Computed values

Crystal & Space group & Functional & Result \\
\hline
TlPbCuBr$_4$ & No. 11 & r2SCAN+rVV10 & hull distance 33 meV atom⁻¹; E$_{coh}$ per atom 3.02 eV/atom; density 6.41 g/cc; energy of formation including the spin-orbit interaction -0.740 eV/atom \\
RuP$_3$ & No. 2 & r2SCAN & band gap pressure coefficient 8.5 meV/GPa; calculated hydrostatic deformation potential of the gap (dE_g/dlnV) -1.44 eV; calculated change in the smallest direct energy gap per unit volumetric strain -1.92 eV; bulk modulus under hydrostatic loading 169 GPa \\